LDA predicts that CuSr5 [#123] has a volume of the unit cell of 226.4 Å³, a number of atoms in the cell of 6 and a volume per atom of 37.73 Å³.

r²SCAN+rVV10 gives H2Na2Pd [#139] a volume of the unit cell of 138.4 Å³, a number of formula units Z of 2 and a volume per atom of 13.84 Å³.

r²SCAN+rVV10 gives Lu2NCl2 [P-3m1] a volume of the unit cell of 94.10 Å³ and a number of formula units Z of 1.

r²SCAN predicts that Bi5Ir2O12 [C2/m] has a volume of the unit cell of 549.9 Å³ and a number of atoms in the cell of 38.

LDA gives chalcopyrite AgS2Tl a volume of the unit cell of 383.7 Å³ and a number of formula units Z of 4.

r²SCAN predicts that Ce3N6NdPr2 [#12] has a volume of the unit cell of 403.0 Å³ and a number of atoms in the cell of 24.

r²SCAN+rVV10 predicts that BaNNi [#131] has a volume of the unit cell of 109.9 Å³, a number of formula units Z of 2 and a volume per atom of 18.32 Å³.

PBEsol predicts that Si2W2Zr [#127] has a volume of the unit cell (10 atoms) of 154.6 Å³ and a volume per atom of 15.46 Å³.